DFT results

According to r²SCAN+rVV10, Ba4Bi2O [I4mm] has a spontaneous polarization of 9.3 μC/cm2, a switching energy barrier ΔE (upper limit) of 4.4 meV per atom, an upper limit on the depth of the polar energy well of 4.4 meV per atom, an upper limit of the intrinsic coercive field of 3.1 MV/cm and a nonpolar reference energy per atom above the polar state of 4.4 meV per atom.

According to r²SCAN, Li3SbS3 (lithium thioantimonite) [Pna2_1] has a spontaneous polarization of 7.7 μC/cm2, a switching energy barrier ΔE (upper limit) of 19.6 meV per atom, an upper limit on the depth of the polar energy well of 19.6 meV per atom, an upper limit of the intrinsic coercive field of 41.3 MV/cm and a nonpolar reference energy per atom above the polar state of 19.6 meV per atom.

According to r²SCAN, ScMg2BiO6 [R3] has a spontaneous polarization of 77.2 μC/cm2, a switching energy barrier ΔE (upper limit) of 107 meV per atom, an upper limit on the depth of the polar energy well of 49.3 meV per atom, an upper limit of the intrinsic coercive field of 70.7 MV/cm and a nonpolar reference energy per atom above the polar state of 49.3 meV per atom.